First-principles data

With DFT (r2SCAN), we obtain for Be2GeO4 (space group Pmn21) a unit cell volume (14 atoms) of 130.9 Å³.
Calculations on Rb3LiHg2F9 (space group P-3m1) with DFT (r2SCAN) yield a unit cell volume of 242.2 Å³, a number of formula units Z of 1 and a volume per atom of 16.15 Å³.
Calculations on KBaCrF6 (space group F-43m, no. 216) with r2SCAN+U yield a unit cell volume of 535.0 Å³ and a number of atoms in the cell of 36.
With DFT (LDA), we obtain for Ba2RuHgN (space group P4/mmm, no. 123) a unit cell volume of 119.7 Å³, a number of atoms in the cell of 5 and a volume per atom of 23.95 Å³.
With PET-OMAD-S (machine-learned potential), we obtain for In2Al3P4As (space group R3m, no. 160) a volume of the conventional unit cell (hexagonal axes) of 684.5 Å³, a number of formula units Z of 3 and a volume per atom of 22.82 Å³.
Calculations on Au (space group C2/m) with PET-OMat-S (machine-learned potential) yield a cell volume V (2 atoms) of 36.04 Å³.
Calculations on NaSbTe2 (space group P63/mmc, no. 194) with DFT (r2SCAN) yield a unit cell volume of 259.9 Å³ and a number of formula units Z of 2.
With hybrid DFT (HSE06), we obtain for RbSrTaO4 (space group P4/nmm, no. 129) a unit cell volume of 218.0 Å³ and a number of formula units Z of 2.